Simulation summary

crystal; space group; case; method; remark; result
trigonal Ca2PdIn6; P-3m1; -; DFT-r2SCAN; -; "size of the In NMR quadrupolar coupling CQ 86.1 MHz; highest In NQR frequency 13.8 MHz"
C10H11N3OS; P-1; -; r2SCAN+rVV10 shifted to the HSE06 gap; -; "long-wavelength refractive index 1.79; high-frequency dielectric constant 3.20; index of refraction at 589 nm 1.84; long-wavelength birefringence 0.438; Δn(589 nm) 0.502; νd 20"
BaSrZr2O6; R3m; -; DFT-r2SCAN; without LO-TO splitting; highest phonon wavenumber at q = 0 (without LO–TO splitting) 828 cm⁻¹
triclinic C12H16Cl4N2O6Pt; P-1; at 8 GPa; HSE06+D3(BJ); doubtful: the cell isn't fully relaxed; calculated bandgap 2.48 eV
monoclinic SrCa3V4O12; Pm; -; r2SCAN+U and HSE06; -; static dielectric constant ε0 61.6
CaZn2Bi2; P-3m1; -; r2SCAN+rVV10; -; ΔEf -0.35 eV/atom
rhombohedral Li3GeS2; R-3m; -; DFT-r2SCAN; -; average volume per atom 17.7 Å³ per atom
monoclinic Mg2V3O8; C2/m; -; r2SCAN+U; -; "E_hull 55 meV atom⁻¹; density 3.98 g/cm³"
monoclinic Ag2HgIBr3; Cm; -; r2SCAN+rVV10; -; average volume per atom 28.2 Å³ per atom
trigonal SrHfWO6; P-31c; -; DFT-r2SCAN; -; "electric field gradient (EFG) Vzz at strontium nuclei -1.35 ×10²¹ V/m²; electric field gradient asymmetry η at the strontium nucleus 0.00; size of the Sr NMR quadrupolar coupling CQ 9.97 MHz; highest Sr NQR frequency 1.66 MHz; electric field gradient (EFG) Vzz at hafnium nuclei 8.77 ×10²¹ V/m²; electric field gradient asymmetry η at the hafnium nucleus 0.00"
NaLaHfO4; P4/nmm; -; PET-OMat-S (machine-learned potential); -; lowest optical phonon frequency at Γ (imaginary shown as negative) -61.47 cm⁻¹
monoclinic Cu3Sn4; C2/m; -; DFT-HSE06; without LO-TO splitting; highest phonon wavenumber at q = 0 (without LO–TO splitting) 195 cm⁻¹
LaRu2SiAs; I4mm; -1% biaxial strain in the (001) plane; DFT-PBEsol; -; lowest optical phonon frequency at Γ (imaginary shown as negative) 122.1 cm⁻¹
trigonal MgRhF6; P312; -; r2SCAN and HSE06; -; "elastic stiffness constant C11 103 GPa; elastic stiffness constant C12 44.9 GPa; elastic stiffness constant C13 53.7 GPa; elastic stiffness constant C33 129 GPa; elastic stiffness constant C44 55.4 GPa; elastic stiffness constant C15 5.9 GPa"
a-Mn39Co34B27; -; -; DFT-r2SCAN; a learned potential made the glass; "density 7.038 g/cm³; average coordination number 11.865; average distance between bonded atoms 2.451 Å; ΔEf -0.058 eV/atom"
tetragonal LiErO2; -; -; DFT-r2SCAN; -; "ratio of bulk modulus to shear modulus 1.88; longitudinal acoustic velocity 5.28 km s⁻¹; transverse elastic wave velocity vt 2.95 km s⁻¹; mean acoustic wave velocity 3.28 km s⁻¹; θD 424 K; minimum lattice thermal conductivity 1.2 W/(m K)"
monoclinic Ti2HfS4Se2; Cm; -; HSE06+D3(BJ); -; calculated minimum direct energy gap 0.919 eV
hexagonal HfTiGe; P-62m; -; DFT-PBEsol; -; average volume per atom 17.3 Å³ per atom
C9H14AgN5S3; P63/m; -; r2SCAN+rVV10; -; "electric field gradient (EFG) Vzz at silver nuclei -2.35 ×10²¹ V/m²; electric field gradient asymmetry η at the silver nucleus 0.00; electric field gradient (EFG) Vzz at sulfur nuclei 20.7 ×10²¹ V/m²; electric field gradient asymmetry η at the sulfur nucleus 0.02; size of the S NMR quadrupolar coupling CQ 34.7 MHz; highest S NQR frequency 17.3 MHz"
RbSO2F; P21/m; -; r2SCAN+rVV10; -; ΔEf -1.96 eV/atom
tetragonal Zr3MoCo2Cu2; P4mm; -; DFT-r2SCAN; -; incompressibility 152 GPa
orthorhombic Sr4RhTaO8; Cmmm; -; DFT-r2SCAN; -; average volume per atom 14.1 Å³ per atom
monoclinic IrBiAs; P2_1/c; -; DFT-r2SCAN; -; "electric field gradient (EFG) Vzz at bismuth nuclei 26.2 ×10²¹ V/m²; electric field gradient asymmetry η at the bismuth nucleus 0.82; size of the Bi NMR quadrupolar coupling CQ 267 MHz; highest Bi NQR frequency 41.9 MHz; electric field gradient (EFG) Vzz at arsenic nuclei -10.0 ×10²¹ V/m²; electric field gradient asymmetry η at the arsenic nucleus 0.47"
Ca3Rh6Ge5; Pmmn; -; DFT-r2SCAN; -; "average partial charge on calcium by Bader partitioning 1.41 e; average partial charge on rhodium by Bader partitioning -0.69 e; average partial charge on germanium by Bader partitioning -0.02 e"
trigonal BaCoRuO6; P312; -; r2SCAN+U and HSE06; signs depend on the cell's orientation; "piezoelectric modulus e14 -0.09 C m⁻²; piezoelectric modulus e22 -0.26 C m⁻²"
orthorhombic CsH2I; Pmmn; +2.4% biaxial strain in the (001) plane; WC; -; average volume per atom 30.9 Å³ per atom
monoclinic CuPd3F9; Cc; -; r2SCAN+U; -; "average Bader volume of Cu 10.4 Å^3; average Bader volume of Pd 15.9 Å^3; average Bader volume of F 13.8 Å^3"
orthorhombic Rb2Co2PtS4; Fmmm; -; DFT-HSE06; -; "calculated lowest direct bandgap 2.17 eV; calculated band gap including spin-orbit coupling 2.08 eV"
cubic Ni16Ti7SbO32; P-43m; -; DFT-PBEsol; -; calculated bandgap 0.54 eV
tetragonal IrCu; P4/nmm; on the lattice of AgCu; optB86b-vdW; -; calculated bandgap 0.00 eV
rhombohedral C12H24INaO6(01-12) surface; R-3; outermost layer H, subsurface H, H (out of HC), HC2O (out of H2C2O), O, H, HC (out of H3C) and H, from the bulk band edges; DFT-HSE06; -; surface ionization energy 5.31 eV
3C-Ag(100)/orthorhombic Ba2In2O5(100); -; -; r2SCAN+rVV10; -; "shortest interatomic distance across the interface 2.06 Å; interfacial dipole shift -0.38 eV"